Computed values

We ran r2SCAN meta-GGA on CuAmOTe (P4/nmm) and found that its DOS at E$_{F}$ with SOC is 0.72 per eV per atom.
When Y2Ag3SnTe6 (C2/m) is calculated with r2SCAN+rVV10, the formation energy is -0.73 eV per atom.
We ran r2SCAN meta-GGA on intermetallic YMgPdPt (F$\bar{4}$3m) and found that its ε$_{2}$^inter(3 eV) is 4.8 and its ε$_{2}$^inter(5 eV) is 5.8.
We ran r2SCAN meta-GGA on the scandium titanium nitride Sc$_{4}$TiN$_{5}$ (I4/mmm) and found that its vibrational contribution to the free energy at 50 K is 72 meV/atom, its vibrational contribution to the free energy at 100 K is 71 meV/atom, its vibrational contribution to the free energy at 200 K is 66 meV/atom, its vibrational contribution to the free energy at 298 K is 54 meV/atom, its vibrational contribution to the free energy at 600 K is -18 meV/atom and its vibrational contribution to the free energy at 1000 K is -168 meV/atom.
We ran r2SCAN meta-GGA on the cesium lutetium fluoride Cs$_{2}$LuF$_{5}$ (C2/m) and found that its electron effective mass for density of states calculations is 0.47 mₑ, its N$_{c}$ at room temperature is 8.1e+18 cm^-3, its E$_{CB2}$ − E$_{CB1}$ is 1.17 eV, its density of states effective mass of holes is 24 mₑ, its effective DOS N$_{v}$ (T = 300 K) is 2.9e+21 cm^-3 and its energy separation between the two highest valence bands is 0.00 eV.
We ran r2SCAN+U on the sodium uranium molybdenum oxide Na$_{4}$UMo$_{4}$O$_{16}$ (I4$_{1}$/a) and found that its magnitude of the spin contribution to the uranium magnetic moment in the presence of SOC is 1.59 μ_B and its total spin moment (SOC included) is 1.87 μB per formula unit.
We ran r2SCAN+rVV10 on GaSiPS (P3m1) and found that its EFG V$_{zz}$ (Ga) is -8.73 ×10²¹ V/m², its asymmetry parameter of the electric field gradient at Ga is 0.00, its unsigned quadrupole coupling constant (QCC) of Ga is 36.1 MHz, its highest nuclear quadrupole resonance frequency of gallium is 18.0 MHz, its EFG V$_{zz}$ (Si) is -1.91 ×10²¹ V/m² and its asymmetry parameter of the electric field gradient at Si is 0.00.
We ran r2SCAN meta-GGA on Sr3MgSn3 (C2/m) and found that its elastic constant C$_{46}$ is 1.6 GPa.
We ran HSE06 hybrid DFT on $\mathrm{Pt_{In}}$ in a-In$_{2}$O$_{3}$ (site-to-site average) (remark: this method failed its lab check; a learned potential made the glass) and found that its effective Hubbard U in charge state 0 is -0.53 eV.
When Ca$_{5}$Ge$_{2}$S (Cmcm) is calculated with r2SCAN meta-GGA, the crystallographic density D$_{x}$ is 2.90 g/cc, the E$_{compound}$ − E$_{competing}$ phases is 122 meV/atom, the E$_{coh}$ is 3.68 eV per atom and the density of states at the Fermi energy is 0.04 per eV per atom.
When $\mathrm{Zn_{i}}$ in spinel zinc gallate is calculated with r2SCAN with HSE06 band edges (remark: further charges may be stable), the E(+2/+1) - E$_{VBM}$ is 4.27 eV, the E$_{CBM}$ - E(+2/+1) is 0.13 eV, the E(+1/0) - E$_{VBM}$ is 4.37 eV and the E$_{CBM}$ - E(+1/0) is 0.03 eV.
We ran r2SCAN meta-GGA on the barium hafnium zirconium oxide Ba$_{2}$HfZrO$_{6}$ (Fm$\bar{3}$m) (at T = 600 K) and found that its cubic anharmonic force as a percentage of the harmonic force at classical thermal displacements is 19, its 4ph percentage of the scattering rate of heat-carrying modes is 32 and its percentage contribution of tunneling to thermal conductivity is 22.
We ran r2SCAN meta-GGA on TaNi4Au (F-43m) (remark: metallic, and in good metals electrons carry most of the heat) and found that its Pugh's ductility index (B/G) is 2.25, its v$_{l}$ is 5.29 km/s, its transverse acoustic velocity is 2.79 km/s, its average sound velocity is 3.12 km/s, its Debye characteristic temperature is 402 K and its κ$_{ph}$,min is 1.1 W/m-K.
When Ti substituting for Hf (15-fold site) in Hf2Ni12P7 (P-6) (1 in 4) is calculated with HSE06 hybrid DFT, the substitution energy E$_{sub}$ is 0.54 eV.
We ran DFT (PBEsol) on intermetallic Ni$_{2}$CuAl$_{5}$ (Pm) and found that its lowest zone-centre optic mode frequency (negative when imaginary) is 84.81 cm⁻¹, its electron-phonon coupling parameter is 0.363 and its electron mean free path at room temperature is 9.263 nm.
When the lithium silver bismuth sulfide LiAgBi$_{2}$S$_{4}$ (P2/m) is calculated with r2SCAN meta-GGA, the E$_{hull}$ is 8 meV/atom, the E$_{coh}$ is 3.18 eV per atom, the crystallographic density D$_{x}$ is 6.23 g/cc and the ΔE$_{f}$ with SOC is -0.493 eV per atom.
We ran r2SCAN meta-GGA on CN (Pnnm) and found that its electron effective mass along b is 0.54 mₑ, its electron mass parallel to the c-axis is 1.1 mₑ and its a-axis electron effective mass is 3.2 mₑ.
When BaAl2Se4 (Cccm) is calculated with DFT (PBEsol), the G$_{Hill}$ is 17.42 GPa, the aggregate Young's modulus Y (VRH) is 44.03 GPa, the Poisson's ratio ν$_{H}$ in the Hill approximation is 0.264, the polycrystalline P-wave velocity is 3.563 km/s, the transverse wave speed c$_{T}$ in a polycrystalline solid is 2.019 km/s and the Debye characteristic temperature from elastic data is 219.7 K.
We ran r2SCAN+rVV10 shifted to the HSE06 gap on K2AuSb (Cmcm) and found that its n (E ∥ a, λ = 589 nm) is 2.71, its refractive index along the b axis at 589 nm is 4.25 and its refractive index n$_{c}$ at 589 nm is 3.79.
When the radium gadolinium silver telluride RaGdAgTe$_{3}$ (Cmcm) is calculated with HSE06 hybrid DFT, the calculated VBM–CBM gap is 1.40 eV.
When the copper magnesium selenide Cu$_{2}$MgSe$_{2}$ (R$\bar{3}$m) is calculated with r2SCAN with spin–orbit coupling (remark: The undoped crystal's own electrons and holes change the coefficient by 10 μV/K or more up to 10¹⁸ per cm³ at 600 K and up to 10¹⁹ at 900 K, and the second set's often at heavier doping and lower temperature too. Those values, of which some even have their sign reversed, hang on the gap, and on giving electrons and holes the same relaxation time. r2SCAN usually makes a gap too narrow. HSE06 gives these bands a gap of 1.27 eV), the intrinsic σ/τ at 600 K is 0.0079 ×10¹⁸ per Ω m s and the intrinsic σ/τ at 900 K is 0.14 ×10¹⁸ per Ω m s.
We ran r2SCAN+rVV10 on AcBrClF (R3m) and found that its average volume per atom is 26.9 A^3/atom.
We ran r2SCAN+U on BaSrNi$_{4}$V$_{4}$O$_{16}$ (I$\bar{4}$c2) and found that its O 2p electron count per atom (filled states) is 5.0 and its occupied O 2p band center relative to the valence band maximum is -2.49 eV.
When the thorium rhodium arsenide ThRhAs (F$\bar{4}$3m) is calculated with DFT (PBEsol), the calculated VBM–CBM gap is 0.71 eV.